tetragonal BeCN2 [I-42d], Cu_Be defect / HSE06 / E(0/+1) - E_VBM 0.12 eV / E_CBM - E(0/+1) 5.69 eV / E(−1/0) - E_VBM 2.23 eV / E_CBM - E(−1/0) 3.57 eV
orthorhombic Sr2PdO4 [Pbam] / r2SCAN shifted to the HSE06 gap / zero-frequency electronic refractive index 2.30 / high-frequency dielectric constant 5.28 / refractive index at a wavelength of 589 nm 2.48 / long-wavelength birefringence 0.266 / optical anisotropy Δn (589 nm) 0.332 / direct optical absorption onset E_onset at 1 μm⁻¹ 2.45 eV
orthorhombic Cs4Mg3H10 [Cmce], Cu_Mg defect, 4a (0, 0, 0) / HSE06 (remark: further charges may be stable) / E(+2/+3) - E_VBM 0.43 eV / E_CBM - E(+2/+3) 3.84 eV / E(+1/+2) - E_VBM 0.69 eV / E_CBM - E(+1/+2) 3.58 eV / E(−1/+1) - E_VBM 2.56 eV / E_CBM - E(−1/+1) 1.71 eV
tetragonal MgTiSn4 [I4/mcm] / r2SCAN / ΔHf -0.06 eV atom⁻¹